DFT results

ZrCr2Al4 in I4/mmm | DFT-r2SCAN | paramagnetic Curie–Weiss temperature -1660 K
YCoC in P42/mmc | DFT-PBEsol | total magnetic moment per atom 0.1 μ_B/atom
TaRhGe in Pnma | r2SCAN+DMFT at 600 K with a fixed double counting | magnetic-ion share of the DMFT DOS at the gap edge where that share is smaller (0 if gapless or if a wide band sets the gap) 0.00 %
Fe5Al4Si in P4/mmm, biaxial ε_∥ = +3%, (110) plane | PBEsol+DMFT | largest lasting magnetic moment of any d shell in the paramagnetic regime 0.671 μ_B | max. instantaneous d moment 1.757 μ_B | mass enhancement m*/m 1.709
LaYPd4Ga2 in P-6m2 | DFT-r2SCAN | heat of formation -0.9 eV atom⁻¹
V2Ni3Si in P63/mmc, double counting: fixed, bands: pbesol, kelvin: 600 | PBEsol+DMFT at 600 K with a fixed double counting, paramagnetic | gap in the paramagnetic DMFT spectral function 0.0 eV | DMFT quasiparticle mass enhancement m*/m_b 1.87 | DMFT-calculated electronic heat capacity coefficient per f.u. 51.9 mJ/(mol K²) | maximum persistent local magnetic moment along one axis in the paramagnetic state (DMFT) 1.03 μ_B | largest instantaneous local magnetic moment along one axis from DMFT 2.14 μ_B
(10-11) Ca3BiO6 surface in R-3, top layer a half-occupied layer of Bi, then CaO2 | DFT-r2SCAN | mean in-plane tensile surface stress 0.1 N/m
ZrW2O8 in P213 | optB88-vdW | cell parameter a 9.252 Å; vs measured: a = 9.18 Å (cubic, 2 K, high-resolution powder diffraction)